- NiHfF6 (space group Fm-3m), (100) facet, half a plane of F termination above NiHfF4, from the bulk band edges: HSE valence band maximum below the vacuum level 10.0 eV
- orthorhombic YF3 (space group Pnma), F vacancy, site 8d at 0.17 0.56 0.88: DD-RSH-CAM (remark: further charges may be stable) PL band width W(300 K) for hole capture by the 0 state 0.82 eV
- Al5PAsSb3 (space group R3m): GGA-PBEsol calculated largest E_g near the Fermi energy 0.334 eV, calculated HOMO-LUMO energy gap ΔE_HL 0.334 eV
- KV4O10 (space group Cm): r²SCAN+U formation energy per atom -2.4 eV/atom
- Pd (111)/SrO (110) (rock salt type): r²SCAN+rVV10 with HSE06 band edges n-SBH 2.34 eV
- Mg2HfO4 (space group C2/m), holes: r²SCAN + spin-orbit coupling maximum power factor per unit relaxation time (PF/τ) for Seebeck magnitudes ≥ 100 μV/K at room temperature 8.0 ×10¹⁰ W/(m K² s)
- CaMg2Cu2 (space group I4/mmm): HSE K_0 45 GPa
- CaAuGa4 (space group Cmcm): r²SCAN resistivity–mean free path product along the worst axis 24.2 ×10⁻¹⁶ Ω m²
- Sn3S4 (space group R-3m): HSE06 + spin-orbit coupling σ_aa/τ at zero doping and T = 300 K 140 ×10¹⁸ per Ω m s, σ_aa/τ at zero doping and T = 600 K 150 ×10¹⁸ per Ω m s, σ_aa/τ at zero doping and T = 900 K 160 ×10¹⁸ per Ω m s, c-axis electrical conductivity per relaxation time σ/τ of the undoped material at room temperature 50 ×10¹⁸ per Ω m s, c-axis electrical conductivity per relaxation time σ/τ of the undoped material at 600 K 49 ×10¹⁸ per Ω m s, c-axis electrical conductivity per relaxation time σ/τ of the undoped material at 900 K 50 ×10¹⁸ per Ω m s
- Y5Ru4Zn (space group P4/mmm): r²SCAN orbital-resolved DOS at E_F for Y 4d (eV⁻¹ per Y atom) 0.51, orbital-resolved DOS at E_F for Ru 4d (eV⁻¹ per Ru atom) 0.58, orbital-resolved DOS at E_F for Zn 3d (eV⁻¹ per Zn atom) 0.014
- SrFe3(CO3)4 (space group R3): r²SCAN+U magnetic moment per atom 0.0 μB per atom
- MgCuGa5 (space group P4/mmm): r²SCAN spectral position of the reflectivity minimum 570 nm, reflectivity at the dip 77 %